* trigonal titanium dioxide (TiO$_2$) in P3$_2$21, no. 154: LDA conventional cell volume 136.7 Å³, number of atoms in the cell 9
* SrTa2O6 in P4/mmm: HSE06 unit cell volume (9 atoms) 122.7 Å³
* orthorhombic intermetallic Mn$_6$Cu$_2$In in Immm, no. 71: PBEsol (remark: not the ground state; doubtful) unit-cell volume 209.8 Å³, number of formula units Z 2
* orthorhombic Cs$_2$NaLiZn$_2$Se$_4$ in C222, no. 21: WC conventional cell volume 525.0 Å³, number of formula units Z 2
* orthorhombic Cs$_2$Ca$_2$H$_2$ClF$_3$ in Fmmm, no. 69: HISS unit cell volume 846.7 Å³, number of formula units Z 4
* BaCeO3 in Pnma: r2SCAN+U unit cell volume (20 atoms) 343.4 Å³
* trigonal TaSiC$_2$ in P3m1, no. 156: PBE volume of the unit cell (4 atoms) 49.82 Å³, volume per atom 12.45 Å³
* orthorhombic HfSn$_3$O$_8$ (hafnium tin oxide) in Immm, no. 71: r2SCAN conventional cell volume (Z = 2) 293.5 Å³